First-principles data

According to DFT-PBEsol, SrCuZn2In (Imm2) has a longitudinal sound velocity vl (polycrystalline) of 3.705 km/s, an isotropic aggregate VS of 1.831 km/s and an elastic-constant Debye temperature TD of 223.6 K.
At the DFT-PBEsol level, Mg5Sn2Ti (C222) shows a longitudinal sound velocity vl (polycrystalline) of 4.891 km/s, an isotropic aggregate VS of 2.774 km/s and an elastic-constant Debye temperature TD of 333.5 K.
At the DFT-PBEsol level, AlCu2Sr2 (Immm) shows a longitudinal sound velocity vl (polycrystalline) of 3.619 km/s, an isotropic aggregate VS of 2.014 km/s and an elastic-constant Debye temperature TD of 231.8 K.
According to DFT-PBEsol, AlGaIr4Si2Sr4 (I4mm) has a longitudinal sound velocity vl (polycrystalline) of 3.656 km/s, an isotropic aggregate VS of 2.253 km/s and an elastic-constant Debye temperature TD of 261.5 K.